DFT results

r2SCAN predicts that LaMnZr2N4 in Cmcm has a shortest Mn–N bond length of 1.94 angstrom, a shortest Zr–N bond length of 2.12 angstrom and a shortest La–N bond length of 2.52 angstrom.
r²SCAN+U predicts that Ba4Co3O12Y in Cm, no. 8 has a shortest Co–O bond length of 1.77 angstrom, a shortest Y–O bond length of 2.15 angstrom and a shortest Ba–O bond length of 2.80 angstrom.
r²SCAN+rVV10 gives HfHgI6Rb2 in R-3, no. 148 a shortest Hf–I bond length of 2.85 angstrom, a shortest Hg–I bond length of 3.56 angstrom and a shortest Rb–I bond length of 3.79 angstrom.
r²SCAN+U gives CaCoFe7O24Sr7 in R3m, no. 160 a shortest Fe–O bond length of 1.90 angstrom, a shortest Co–O bond length of 1.92 angstrom, a shortest Ca–O bond length of 2.64 angstrom and a shortest Sr–O bond length of 2.69 angstrom.
r2SCAN gives As4La2Pd3Zn in P-4m2, no. 115 a shortest Pd–As bond length of 2.49 angstrom, a shortest Zn–As bond length of 2.60 angstrom and a shortest La–As bond length of 3.30 angstrom.
r2SCAN predicts that Co3Rh4 in I4/mmm, no. 139 has a first-neighbor distance r(Co–Co) of 2.39 angstrom and a shortest Co–Rh bond length of 2.56 angstrom.
r²SCAN+rVV10 predicts that FrGdZnS3 in Cmcm has a shortest Zn–S bond length of 2.30 angstrom, a shortest Gd–S bond length of 2.76 angstrom and a shortest Fr–S bond length of 3.58 angstrom.
r2SCAN predicts that CoGa4Pt3Y2 in P-4m2, no. 115 has a shortest Co–Ga bond length of 2.45 angstrom, a shortest Pt–Ga bond length of 2.45 angstrom and a shortest Y–Ga bond length of 3.15 angstrom.